DFT results

SnGe₂O₆ in C2/c by r2SCAN meta-GGA → elastic constant (C11) 138 GPa, elastic constant (C12) 57.0 GPa, elastic constant (C13) 19.4 GPa, elastic constant (C22) 147 GPa, elastic constant (C23) 55.4 GPa, elastic constant (C33) 158 GPa
Ni₂Ir in Cmcm by r2SCAN meta-GGA → largest atomic moment 0.87 μB, magnetisation 0.77 T, size of the spin polarisation at Fermi level 38 %, lead of parallel spins over the best other order 51 meV per magnetic atom
V₅Pd in Cmmm, under 1.5 GPa by MACE-MPA-0 (machine-learned potential) → lowest optical phonon at the zone centre (negative if imaginary) 111.5 cm⁻¹
Mo₂NbSi₂ in P4/mbm by r2SCAN meta-GGA → formation energy -0.4 eV per atom
Ba2Rh2Sn in C2/c by r2SCAN meta-GGA → states at Fermi level with spin-orbit coupling 0.59 per eV per atom
Na₃BiO(OH)₄·2H₂O in P1̄ by r2SCAN+rVV10 → shear modulus 15.7 GPa, Young's modulus 41.0 GPa, Poisson ratio 0.30, density 3.66 g/cm³, hydrostatic bulk modulus 32.6 GPa, universal anisotropy index 4.0
BaS₃O₉ in P2₁ by r2SCAN meta-GGA → elastic constant (C11) 46.5 GPa, elastic constant (C12) 16.5 GPa, elastic constant (C13) 23.0 GPa, elastic constant (C22) 48.4 GPa, elastic constant (C23) 16.5 GPa, elastic constant (C33) 39.5 GPa
BaPt₄B₄ in I4/m by r2SCAN meta-GGA → states at the Fermi level per eV per atom of its element (Ba 5d) 0.16, states at the Fermi level per eV per atom of its element (Pt 5d) 0.15, states at the Fermi level per eV per atom of its element (B 2p) 0.15
Zr₂CN in C2/c by r2SCAN meta-GGA → formation energy -1.5 eV per atom
Ca2YWO6 in P21/c by r2SCAN+U → elastic constant (C11) 236 GPa, elastic constant (C12) 127 GPa, elastic constant (C13) 85.8 GPa, elastic constant (C22) 261 GPa, elastic constant (C23) 91.6 GPa, elastic constant (C33) 246 GPa
Sr₂Mg₄Ge₃Si in P4̄m2 by r2SCAN meta-GGA → field gradient Vzz (Sr) 1.76 ×10²¹ V/m², field gradient's asymmetry (Sr) 0.11, quadrupole coupling size (Sr) 13.0 MHz, highest NQR line (Sr) 2.16 MHz, field gradient Vzz (Si) -6.40 ×10²¹ V/m², field gradient's asymmetry (Si) 0.00
beta-ZrNBr by HSE06+D3(BJ) → theoretical smallest direct gap 3.083 eV